DFT results

At the r2SCAN+rVV10 level, rhombohedral Sr3Hg11Te2 (space group R-3m) shows a density of 10.07 g/cm³, an energy above competing phases of 32 meV/atom, a cohesive energy of 1.80 eV/atom and a states at Fermi level of 0.25 per eV per atom.

According to DFT-r2SCAN, HfTi5Al3 (space group P-6m2) has a density of 5.41 g/cm³, an energy above competing phases of 29 meV/atom, a cohesive energy of 4.84 eV/atom and a states at Fermi level of 0.97 per eV per atom.